Computed values

Crystal & Space group & Case & Theory & Remark & Result \\
\hline
Cu2HgSnS4 & Pmn21 & holes & HSE06 with spin–orbit coupling & - & absolute Seebeck coefficient S(T = 900 K) at doping level N = 1e+18 cm⁻³ 188 μV/K; absolute Seebeck coefficient S(T = 900 K) at doping level N = 1e+19 cm⁻³ 502 μV/K; absolute Seebeck coefficient S(T = 900 K) at doping level N = 1e+20 cm⁻³ 319 μV/K; absolute Seebeck coefficient S(T = 900 K) at doping level N = 1e+21 cm⁻³ 145 μV/K \\
Cd2TeSe & P3m1 & holes & HSE06 with spin–orbit coupling & - & absolute Seebeck coefficient S(T = 900 K) at doping level N = 1e+18 cm⁻³ 498 μV/K; absolute Seebeck coefficient S(T = 900 K) at doping level N = 1e+19 cm⁻³ 375 μV/K; absolute Seebeck coefficient S(T = 900 K) at doping level N = 1e+20 cm⁻³ 195 μV/K; absolute Seebeck coefficient S(T = 900 K) at doping level N = 1e+21 cm⁻³ 74 μV/K \\
rhombohedral B$_{2}$O$_{6}$SrTi & R$\bar{3}$ & mobile electrons & HSE06 with spin–orbit coupling & - & absolute Seebeck coefficient S(T = 900 K) at doping level N = 1e+18 cm⁻³ -853 μV/K; absolute Seebeck coefficient S(T = 900 K) at doping level N = 1e+19 cm⁻³ -654 μV/K; absolute Seebeck coefficient S(T = 900 K) at doping level N = 1e+20 cm⁻³ -456 μV/K; absolute Seebeck coefficient S(T = 900 K) at doping level N = 1e+21 cm⁻³ -262 μV/K \\
YP3O9 & Cc & holes & r2SCAN with spin–orbit coupling & The holes are so heavy that they may hop rather than move in bands, which the calculation assumes & absolute Seebeck coefficient S(T = 900 K) at doping level N = 1e+18 cm⁻³ 808 μV/K; absolute Seebeck coefficient S(T = 900 K) at doping level N = 1e+19 cm⁻³ 610 μV/K; absolute Seebeck coefficient S(T = 900 K) at doping level N = 1e+20 cm⁻³ 411 μV/K; absolute Seebeck coefficient S(T = 900 K) at doping level N = 1e+21 cm⁻³ 210 μV/K \\
Ca2AuN & Cmcm & electrons & r2SCAN with spin–orbit coupling & The undoped crystal's own electrons and holes change the coefficient by 10 μV/K or more up to 10²⁰ per cm³ at 300 K, up to 10²⁰ at 600 K and up to 10²¹ at 900 K, and the second set's often at heavier doping and lower temperature too. Those values, of which some even have their sign reversed, hang on the overlap, and on giving electrons and holes the same relaxation time. r2SCAN can close a real gap. HSE06 gives these bands no gap & absolute Seebeck coefficient S(T = 900 K) at doping level N = 1e+18 cm⁻³ -16 μV/K; absolute Seebeck coefficient S(T = 900 K) at doping level N = 1e+19 cm⁻³ -17 μV/K; absolute Seebeck coefficient S(T = 900 K) at doping level N = 1e+20 cm⁻³ -32 μV/K; absolute Seebeck coefficient S(T = 900 K) at doping level N = 1e+21 cm⁻³ -56 μV/K \\
tetragonal CdSe$_{2}$Zn & P$\bar{4}$m2 & mobile electrons & HSE06 with spin–orbit coupling & - & absolute Seebeck coefficient S(T = 900 K) at doping level N = 1e+18 cm⁻³ -375 μV/K; absolute Seebeck coefficient S(T = 900 K) at doping level N = 1e+19 cm⁻³ -189 μV/K; absolute Seebeck coefficient S(T = 900 K) at doping level N = 1e+20 cm⁻³ -64 μV/K \\
BaMg2(AsO4)2 & R-3 & holes & r2SCAN with spin–orbit coupling & - & absolute Seebeck coefficient S(T = 900 K) at doping level N = 1e+18 cm⁻³ 829 μV/K; absolute Seebeck coefficient S(T = 900 K) at doping level N = 1e+19 cm⁻³ 631 μV/K; absolute Seebeck coefficient S(T = 900 K) at doping level N = 1e+20 cm⁻³ 433 μV/K; absolute Seebeck coefficient S(T = 900 K) at doping level N = 1e+21 cm⁻³ 237 μV/K \\
B20-type rhodium germanide & - & holes in the valence band & r2SCAN with spin–orbit coupling & The undoped crystal's own electrons and holes change the coefficient by 10 μV/K or more up to 10²¹ per cm³ at 300 K, up to 10²¹ at 600 K and up to 10²¹ at 900 K, and the second set's often at heavier doping and lower temperature too. Those values hang on the overlap, and on giving electrons and holes the same relaxation time. HSE06 gives these bands no gap & absolute Seebeck coefficient S(T = 900 K) at doping level N = 1e+18 cm⁻³ 19 μV/K; absolute Seebeck coefficient S(T = 900 K) at doping level N = 1e+19 cm⁻³ 20 μV/K; absolute Seebeck coefficient S(T = 900 K) at doping level N = 1e+20 cm⁻³ 23 μV/K; absolute Seebeck coefficient S(T = 900 K) at doping level N = 1e+21 cm⁻³ 46 μV/K \\
monoclinic strontium pyrovanadate & C2/m & holes in the valence band & HSE06 with spin–orbit coupling & - & absolute Seebeck coefficient S(T = 900 K) at doping level N = 1e+18 cm⁻³ 834 μV/K; absolute Seebeck coefficient S(T = 900 K) at doping level N = 1e+19 cm⁻³ 636 μV/K; absolute Seebeck coefficient S(T = 900 K) at doping level N = 1e+20 cm⁻³ 438 μV/K; absolute Seebeck coefficient S(T = 900 K) at doping level N = 1e+21 cm⁻³ 244 μV/K \\
ZnWO4 & C2/c & holes & r2SCAN with spin–orbit coupling & - & absolute Seebeck coefficient S(T = 900 K) at doping level N = 1e+18 cm⁻³ 772 μV/K; absolute Seebeck coefficient S(T = 900 K) at doping level N = 1e+19 cm⁻³ 574 μV/K; absolute Seebeck coefficient S(T = 900 K) at doping level N = 1e+20 cm⁻³ 377 μV/K; absolute Seebeck coefficient S(T = 900 K) at doping level N = 1e+21 cm⁻³ 189 μV/K \\
tetragonal BKN$_{2}$Na$_{2}$ & I4/mmm & holes in the valence band & r2SCAN with spin–orbit coupling & - & absolute Seebeck coefficient S(T = 900 K) at doping level N = 1e+18 cm⁻³ 858 μV/K; absolute Seebeck coefficient S(T = 900 K) at doping level N = 1e+19 cm⁻³ 659 μV/K; absolute Seebeck coefficient S(T = 900 K) at doping level N = 1e+20 cm⁻³ 461 μV/K; absolute Seebeck coefficient S(T = 900 K) at doping level N = 1e+21 cm⁻³ 262 μV/K \\
Pd5InAs & P4/mmm & holes & r2SCAN with spin–orbit coupling & The undoped crystal's own electrons and holes change the coefficient by 10 μV/K or more up to 10²⁰ per cm³ at 300 K, up to 10²¹ at 600 K and up to 10²¹ at 900 K, and the second set's often at heavier doping and lower temperature too. Those values, of which some even have their sign reversed, hang on the overlap, and on giving electrons and holes the same relaxation time. r2SCAN can close a real gap & absolute Seebeck coefficient S(T = 900 K) at doping level N = 1e+18 cm⁻³ 0 μV/K; absolute Seebeck coefficient S(T = 900 K) at doping level N = 1e+19 cm⁻³ 0 μV/K; absolute Seebeck coefficient S(T = 900 K) at doping level N = 1e+20 cm⁻³ 1 μV/K; absolute Seebeck coefficient S(T = 900 K) at doping level N = 1e+21 cm⁻³ 12 μV/K \\
orthorhombic AgSSrTe$_{2}$Y & Cmcm & mobile electrons & HSE06 with spin–orbit coupling & - & absolute Seebeck coefficient S(T = 900 K) at doping level N = 1e+18 cm⁻³ -565 μV/K; absolute Seebeck coefficient S(T = 900 K) at doping level N = 1e+19 cm⁻³ -369 μV/K; absolute Seebeck coefficient S(T = 900 K) at doping level N = 1e+20 cm⁻³ -186 μV/K; absolute Seebeck coefficient S(T = 900 K) at doping level N = 1e+21 cm⁻³ -65 μV/K \\
rhombohedral AlGaO$_{3}$ & R32 & mobile electrons & HSE06 with spin–orbit coupling & - & absolute Seebeck coefficient S(T = 900 K) at doping level N = 1e+18 cm⁻³ -497 μV/K; absolute Seebeck coefficient S(T = 900 K) at doping level N = 1e+19 cm⁻³ -301 μV/K; absolute Seebeck coefficient S(T = 900 K) at doping level N = 1e+20 cm⁻³ -127 μV/K \\
Mg3Ta6O11 & P-3m1 & holes & r2SCAN with spin–orbit coupling & The undoped crystal's own electrons and holes change the coefficient by 10 μV/K or more up to 10¹⁹ per cm³ at 600 K and up to 10²⁰ at 900 K, and the second set's often at heavier doping and lower temperature too. Those values, of which some even have their sign reversed, hang on the gap, and on giving electrons and holes the same relaxation time. r2SCAN usually makes a gap too narrow. HSE06 gives these bands a gap of 1.17 eV & absolute Seebeck coefficient S(T = 900 K) at doping level N = 1e+18 cm⁻³ -71 μV/K; absolute Seebeck coefficient S(T = 900 K) at doping level N = 1e+19 cm⁻³ 13 μV/K; absolute Seebeck coefficient S(T = 900 K) at doping level N = 1e+20 cm⁻³ 276 μV/K; absolute Seebeck coefficient S(T = 900 K) at doping level N = 1e+21 cm⁻³ 149 μV/K \\
orthorhombic AsFO$_{4}$Sn & Pnma & mobile electrons & HSE06 with spin–orbit coupling & - & absolute Seebeck coefficient S(T = 900 K) at doping level N = 1e+18 cm⁻³ -512 μV/K; absolute Seebeck coefficient S(T = 900 K) at doping level N = 1e+19 cm⁻³ -316 μV/K; absolute Seebeck coefficient S(T = 900 K) at doping level N = 1e+20 cm⁻³ -139 μV/K \\
monoclinic CdCuGaS$_{3}$ & Cm & holes in the valence band & HSE06 with spin–orbit coupling & - & absolute Seebeck coefficient S(T = 900 K) at doping level N = 1e+18 cm⁻³ 680 μV/K; absolute Seebeck coefficient S(T = 900 K) at doping level N = 1e+19 cm⁻³ 483 μV/K; absolute Seebeck coefficient S(T = 900 K) at doping level N = 1e+20 cm⁻³ 286 μV/K; absolute Seebeck coefficient S(T = 900 K) at doping level N = 1e+21 cm⁻³ 106 μV/K \\
monoclinic Cu$_{2}$HgSe$_{2}$SnTe$_{2}$ & C2 & mobile electrons & r2SCAN with spin–orbit coupling & The undoped crystal's own electrons and holes change the coefficient by 10 μV/K or more up to 10¹⁹ per cm³ at 300 K, up to 10¹⁹ at 600 K and up to 10²⁰ at 900 K, and the second set's often at heavier doping and lower temperature too. Those values hang on the overlap, and on giving electrons and holes the same relaxation time. r2SCAN can close a real gap. HSE06 gives these bands a gap of 0.27 eV & absolute Seebeck coefficient S(T = 900 K) at doping level N = 1e+18 cm⁻³ -62 μV/K; absolute Seebeck coefficient S(T = 900 K) at doping level N = 1e+19 cm⁻³ -71 μV/K; absolute Seebeck coefficient S(T = 900 K) at doping level N = 1e+20 cm⁻³ -108 μV/K \\
trigonal ZnPdTeO6 & #163 & positive charge carriers (holes) & r2SCAN with spin–orbit coupling & - & absolute Seebeck coefficient S(T = 900 K) at doping level N = 1e+18 cm⁻³ 851 μV/K; absolute Seebeck coefficient S(T = 900 K) at doping level N = 1e+19 cm⁻³ 653 μV/K; absolute Seebeck coefficient S(T = 900 K) at doping level N = 1e+20 cm⁻³ 454 μV/K; absolute Seebeck coefficient S(T = 900 K) at doping level N = 1e+21 cm⁻³ 254 μV/K \\
two-layer pseudowollastonite (calcium metasilicate) & - & mobile electrons & HSE06 with spin–orbit coupling & - & absolute Seebeck coefficient S(T = 900 K) at doping level N = 1e+18 cm⁻³ -541 μV/K; absolute Seebeck coefficient S(T = 900 K) at doping level N = 1e+19 cm⁻³ -344 μV/K; absolute Seebeck coefficient S(T = 900 K) at doping level N = 1e+20 cm⁻³ -161 μV/K \\
rhombohedral BZO & R$\bar{3}$c & mobile electrons & r2SCAN with spin–orbit coupling & - & absolute Seebeck coefficient S(T = 900 K) at doping level N = 1e+18 cm⁻³ -697 μV/K; absolute Seebeck coefficient S(T = 900 K) at doping level N = 1e+19 cm⁻³ -499 μV/K; absolute Seebeck coefficient S(T = 900 K) at doping level N = 1e+20 cm⁻³ -305 μV/K; absolute Seebeck coefficient S(T = 900 K) at doping level N = 1e+21 cm⁻³ -136 μV/K \\
hexagonal As$_{2}$Ca$_{3}$P & P$\bar{6}$2m & holes in the valence band & HSE06 with spin–orbit coupling & - & absolute Seebeck coefficient S(T = 900 K) at doping level N = 1e+18 cm⁻³ -204 μV/K; absolute Seebeck coefficient S(T = 900 K) at doping level N = 1e+19 cm⁻³ 19 μV/K; absolute Seebeck coefficient S(T = 900 K) at doping level N = 1e+20 cm⁻³ 197 μV/K; absolute Seebeck coefficient S(T = 900 K) at doping level N = 1e+21 cm⁻³ 76 μV/K \\
tetragonal potassium tetrachloropalladate & P4/mmm & holes in the valence band & HSE06 with spin–orbit coupling & - & absolute Seebeck coefficient S(T = 900 K) at doping level N = 1e+18 cm⁻³ 828 μV/K; absolute Seebeck coefficient S(T = 900 K) at doping level N = 1e+19 cm⁻³ 629 μV/K; absolute Seebeck coefficient S(T = 900 K) at doping level N = 1e+20 cm⁻³ 430 μV/K; absolute Seebeck coefficient S(T = 900 K) at doping level N = 1e+21 cm⁻³ 229 μV/K \\
triclinic AuI$_{4}$NaO$_{12}$ & P1 & holes in the valence band & r2SCAN with spin–orbit coupling & The holes are so heavy that they may hop rather than move in bands, which the calculation assumes & absolute Seebeck coefficient S(T = 900 K) at doping level N = 1e+18 cm⁻³ 817 μV/K; absolute Seebeck coefficient S(T = 900 K) at doping level N = 1e+19 cm⁻³ 619 μV/K; absolute Seebeck coefficient S(T = 900 K) at doping level N = 1e+20 cm⁻³ 420 μV/K; absolute Seebeck coefficient S(T = 900 K) at doping level N = 1e+21 cm⁻³ 222 μV/K \\